First-principles data

Within PET-OMAD-S (machine-learned potential), Nb2GaSb3 (P-4m2) is found to have a volume of the conventional unit cell (6 atoms) of 119.8 Å³.
Within r²SCAN+rVV10, Ta3Ni7 (No. 12) is found to have a volume of the conventional unit cell (20 atoms) of 248.2 Å³.
senarmontite (Sb2O3) was studied in r²SCAN+rVV10, where its volume of the conventional unit cell (80 atoms) equals 1366 Å³ and its volume per atom equals 17.08 Å³.
Ba2ZrTe4 (No. 139) was studied in DFT (PBEsol), where its volume of the conventional unit cell equals 523.7 Å³ and its number of atoms in the cell equals 14.
Ir3CuZn4 (No. 65) was studied in SevenNet-0 (machine-learned potential), where its volume of the conventional unit cell equals 222.5 Å³ and its number of atoms in the cell equals 16.
Within DFT (PBEsol), Zr6GeBi2 (No. 174) is found to have a volume of the conventional unit cell of 199.7 Å³ and a number of atoms in the cell of 9.
YScCu2Si2 (No. 164) was studied in r2SCAN meta-GGA, where its volume of the conventional unit cell equals 103.0 Å³, its number of atoms in the cell equals 6 and its volume per atom equals 17.16 Å³.
Within r²SCAN+rVV10+SOC, GaB4As4Sb (I-4) is found to have a volume of the conventional unit cell of 319.6 Å³, a number of atoms in the cell of 20 and a volume per atom of 15.98 Å³.
DyTiSi (P4/nmm) was studied in r2SCAN meta-GGA, where its volume of the conventional unit cell equals 123.1 Å³ and its number of atoms in the cell equals 6.
Sc3InGa2N6 (C2) was studied in r2SCAN meta-GGA, where its volume of the conventional unit cell (Z = 2) equals 264.6 Å³.
Rb2CP2 (No. 12) was studied in r2SCAN meta-GGA, where its volume of the conventional unit cell equals 329.2 Å³ and its number of atoms in the cell equals 10.
WNi2Ga (No. 123) was studied in MS2, where its volume of the conventional unit cell equals 48.97 Å³, its number of formula units Z equals 1 and its volume per atom equals 12.24 Å³.
Within r²SCAN+U+rVV10, FeHfCl6 (No. 163) is found to have a volume of the conventional unit cell (Z = 2) of 396.6 Å³.
Within DFT (PBEsol), tetragonal BaO2 is found to have a volume of the conventional unit cell (6 atoms) of 97.70 Å³.
rocksaline MgWN2 was studied in PET-OMAD-S (machine-learned potential), where its volume of the conventional unit cell (8 atoms) equals 77.11 Å³ and its volume per atom equals 9.638 Å³.
Within r2SCAN meta-GGA, YNbO3 (No. 60) is found to have a volume of the conventional unit cell of 510.4 Å³ and a number of atoms in the cell of 40.